Calculated properties

Q: What does PBEsol give for Cu₃Sn₂ [C2/m]?
A: The unit cell volume is 165.3 Å³ and the number of atoms in the cell is 10.